Calculated properties

compound & symmetry & method & result \\
\hline
GeSi4C5 & R3m & PBEsol & average electron effective mass 0.30 m₀ \\
HfNi$_9$Al$_2$ & P4/mmm, #123 & r2SCAN & normalized volume derivative of the magnetic moment, (V/M)(dM/dV) 1.20; bulk modulus 201 GPa \\